Compound & Space group & System & Method & Remark & Result \\
\hline
Zn4CuNi2 & I4/mmm & - & DFT (r2SCAN) & - & heat of formation -0.1 eV per atom \\
CaY2Al9 & R-3m & - & DFT-PBEsol & - & softest optical mode frequency at q = 0 (negative if unstable) 108.9 1/cm; 300 K lattice-scattering resistivity in the basal plane 32.14 μΩ cm; phonon resistivity ρ_ph parallel to c at T = 300 K 40.66 μΩ cm; λ_ep 0.351; mean free path of electrons at 300 K 6.640 nm \\
Ru2Ag3LiO6 & C2/m & calculated at 300 K & DFT (r2SCAN) & - & median phonon group velocity (heat-carrying modes, κ_max direction) 3.3 km/s; median heat-carrier lifetime in the most thermally conductive direction 23 ps \\
tetragonal perovskite strontium tin oxide & - & aluminum at the tin position (AlSn) & r2SCAN with HSE06 band edges & further charges may be stable & number of unpaired spins in charge state 0 1; number of unpaired spins in charge state -1 0.00 \\